{"formula": "monoclinic Tl2U3MoO12", "sg": "C2/m, no. 12", "xc": "r2SCAN+U", "E_hull [meV atom⁻¹]": 98, "density ρ [g/cm^3]": 7.04}
{"formula": "cubic Rb3Bi", "sg": "Fm-3m, no. 225", "measured": "density = 4.27 g/cm³ (cubic, X-ray density)", "xc": "r2SCAN+rVV10", "E_hull [meV atom⁻¹]": 0.0, "energy of cohesion [eV atom⁻¹]": 1.74, "density ρ [g/cm^3]": 4.40, "formation energy E_f calculated with spin–orbit coupling (SOC) [eV atom⁻¹]": -0.468}
{"formula": "Ba4CoRe2O12", "sg": "R-3m", "xc": "r2SCAN+U", "E_hull [meV atom⁻¹]": 0.0, "density ρ [g/cm^3]": 7.43, "formation energy E_f calculated with spin–orbit coupling (SOC) [eV atom⁻¹]": -2.563}
{"formula": "monoclinic K2Zn2Mo3O12", "sg": "P21/c, no. 14", "xc": "r2SCAN meta-GGA", "E_hull [meV atom⁻¹]": 0.0, "energy of cohesion [eV atom⁻¹]": 5.04, "density ρ [g/cm^3]": 3.75}
{"formula": "monoclinic FrTaBr6", "sg": "C2/c, no. 15", "xc": "r2SCAN+rVV10", "E_hull [meV atom⁻¹]": 0.0, "density ρ [g/cm^3]": 5.51, "formation energy E_f calculated with spin–orbit coupling (SOC) [eV atom⁻¹]": -1.355}
{"formula": "Li2PuMo2O10", "sg": "P-1", "xc": "r2SCAN+U", "E_hull [meV atom⁻¹]": 7, "density ρ [g/cm^3]": 4.48}
{"formula": "monoclinic C20H12CuN2O4", "sg": "C2/c, no. 15", "xc": "r2SCAN+rVV10", "E_hull [meV atom⁻¹]": 211, "energy of cohesion [eV atom⁻¹]": 5.50, "density ρ [g/cm^3]": 1.77}
{"formula": "monoclinic Sr2SiF8", "sg": "C2/m, no. 12", "xc": "r2SCAN meta-GGA", "E_hull [meV atom⁻¹]": 37, "energy of cohesion [eV atom⁻¹]": 5.28, "density ρ [g/cm^3]": 3.80}
{"formula": "cubic TiFeRhAl", "sg": "F-43m, no. 216", "xc": "r2SCAN meta-GGA", "E_hull [meV atom⁻¹]": 0.0, "energy of cohesion [eV atom⁻¹]": 5.32, "density ρ [g/cm^3]": 7.46}
{"formula": "trigonal PbRhIO6", "sg": "P312, no. 149", "xc": "r2SCAN meta-GGA", "E_hull [meV atom⁻¹]": 35, "energy of cohesion [eV atom⁻¹]": 3.72, "density ρ [g/cm^3]": 6.92, "formation energy E_f calculated with spin–orbit coupling (SOC) [eV atom⁻¹]": -0.718}